Simulation summary

alpha-ZnC2O4·2H2O by r²SCAN+rVV10 → volume of the conventional unit cell (52 atoms) 463.3 Å³
TiMg4Sr in P-6m2 by LDA → volume of the conventional unit cell (12 atoms) 303.7 Å³, volume per atom 25.31 Å³
Fe3AlO6 in R3 by SevenNet-l3i5 (machine-learned potential) → volume of the conventional unit cell (hexagonal axes) 301.9 Å³, number of atoms in the cell 30, volume per atom 10.06 Å³
ordered Ta1.5Nb0.5O5 in Amm2 by WC → volume of the conventional unit cell (28 atoms) 480.4 Å³, volume per atom 17.16 Å³
BiAgPb in P6_3mc by PET-OMAD-S (machine-learned potential) → volume of the conventional unit cell (Z = 2) 163.1 Å³
CdSiP2 (cadmium silicon phosphide) in I-42d by r²SCAN+rVV10 → volume of the conventional unit cell (Z = 4) 336.8 Å³
SnCoCuSe4 in Imma by PBEsol → volume of the conventional unit cell (28 atoms) 569.3 Å³
IrFe2Ba3O9 in P-3m1 by r²SCAN+U → volume of the conventional unit cell 197.4 Å³, number of atoms in the cell 15
Be6SiO8 in Pmn2_1 by r²SCAN → volume of the conventional unit cell 458.4 Å³, number of atoms in the cell 60
Ga12NiFe3 in Amm2 by MACE-MPA-0 (machine-learned potential) → volume of the conventional unit cell (32 atoms) 509.9 Å³
Ta2TiSi2 in P4/mbm by PBEsol → volume of the conventional unit cell (Z = 2) 151.6 Å³, volume per atom 15.16 Å³
VAt2 in P-3m1 by r²SCAN+rVV10 → volume of the conventional unit cell 104.7 Å³, number of formula units Z 1
YbAgK2Cl6 in R-3m by r²SCAN+rVV10 → volume of the conventional unit cell (hexagonal axes) 849.3 Å³, number of atoms in the cell 30
GaBP2 in P3m1 by PBEsol+D3 → volume of the conventional unit cell 62.56 Å³, number of atoms in the cell 4, volume per atom 15.64 Å³
ScTiSe2 in P-3m1 by r²SCAN → volume of the conventional unit cell 79.08 Å³, number of formula units Z 1
AlIn4AuTe8 in P-42m by PET-OMAD-S (machine-learned potential) → volume of the conventional unit cell 465.4 Å³, number of formula units Z 1
PtIr in R-3m by PBE → volume of the conventional unit cell (hexagonal axes, 6 atoms) 90.15 Å³
In3NP2 in P3m1 by r²SCAN → volume of the conventional unit cell (Z = 1) 133.1 Å³
ZnBeHgTe3 in P3m1 by LDA → volume of the conventional unit cell (Z = 1) 161.9 Å³
YAlO3 (yttrium orthoaluminate) in Pnma by MACE-MPA-0 (machine-learned potential) → volume of the conventional unit cell (20 atoms) 209.6 Å³
Al2IrSc8 in Immm by r²SCAN → volume of the conventional unit cell 473.4 Å³, number of atoms in the cell 22, volume per atom 21.52 Å³
Ga3In2As3Sb2 in R3m by optPBE-vdW → volume of the conventional unit cell (hexagonal axes) 871.3 Å³, number of atoms in the cell 30, volume per atom 29.04 Å³
NaYW2O8 in I-4 by r²SCAN → volume of the conventional unit cell 302.9 Å³, number of atoms in the cell 24
Au4W in R-3m by r²SCAN-L → volume of the conventional unit cell (hexagonal axes) 262.7 Å³, number of formula units Z 3